Calculated properties

crystal	symmetry	functional	theoretical band gap in one spin channel [eV]
Cs₃Na₂ZnF₉	P3̄m1	HSE06	8.95
Sr₂MgSbO₆	Fm3̄m	HSE06	5.68
Ce₄PaO₁₀	I4/mmm	HSE06	3.55
Sr₄Ta₃VO₁₂	Im3̄m	HSE06	1.71
CaIn(PO₄)₂	C2/m	HSE06	6.07
FrAm₂Cl₈	C2/m	HSE06	5.72
LaNiO₃	R3̄c	HSE06	3.81
CaY3Mn4O12	Pm	HSE06	4.93
BaCu4O4	P4/nbm	HSE06	3.08
K₂LiZn₃F₁₂	R3̄m	HSE06	8.19
Ba₄MnAs₄	P4₂/nmc	HSE06	1.50
CuCo5S8	F-43m	HSE06	1.66